{"compound": "C18H12CuN6S4", "space_group": "P-1", "method": "r2SCAN+rVV10", "elastic constant (C24) [GPa]": -3.7, "elastic constant (C25) [GPa]": 0.0, "elastic constant (C26) [GPa]": 1.7, "elastic constant (C34) [GPa]": -0.7, "elastic constant (C35) [GPa]": 1.2, "elastic constant (C36) [GPa]": 0.1}
{"compound": "Ta6MoFe", "space_group": "I4/mmm", "method": "r2SCAN", "formation energy [eV/atom]": -0.1}
{"compound": "RbScO2", "space_group": "R-3m", "method": "r2SCAN", "highest phonon frequency [cm-1]": 601, "highest longitudinal phonon frequency at gamma [cm-1]": 601, "mean phonon frequency [cm-1]": 284, "Debye temperature of the mean phonon frequency [K]": 545, "widest phonon gap [cm-1]": 0, "zero point energy [meV/atom]": 52.8}
{"compound": "CsEu(SO4)2", "space_group": "P-3", "method": "r2SCAN", "energy above hull [meV/atom]": 0.0, "cohesive energy [eV/atom]": 4.73, "density [g/cm³]": 3.61}
{"compound": "HfSnPtSe6", "space_group": "R3", "system": "(0001) biaxial strain, ε = +1.2%", "method": "rVV10", "energy relative to the unstrained cell [meV/atom]": 2.180, "mean in-plane stress, positive in tension [GPa]": 1.129}
{"compound": "Cr5MnRh6", "space_group": "Cmmm", "system": "(010) facet, d_slab = 11.3 Å", "method": "PBEsol", "remark": "not the ground state; doubtful", "mean distance to the nearest neighbour [Å]": 2.551, "distance between the film's outermost nuclei [Å]": 9.452, "shortest distance between two atoms [Å]": 2.517}
{"compound": "Cr2SnTeO8", "space_group": "Cmmm", "system": "for T = 600 K", "method": "r2SCAN+U", "lattice thermal conductivity within one 100 nm grain (a) [W/(m K)]": 9.2, "lattice thermal conductivity within one 100 nm grain (b) [W/(m K)]": 7.6, "lattice thermal conductivity within one 100 nm grain (c) [W/(m K)]": 13}
{"compound": "Cu2Sb", "space_group": "P4/nmm", "method": "r2SCAN", "plasma energy [eV]": 6.5, "root mean square Fermi speed [×10⁶ m/s]": 0.99, "coupling weighted logarithmic mean phonon energy [meV]": 11, "coupling weighted root mean square phonon energy [meV]": 14, "lambda times mean square phonon energy [meV²]": 58, "phonon energy below which half of lambda lies [meV]": 12}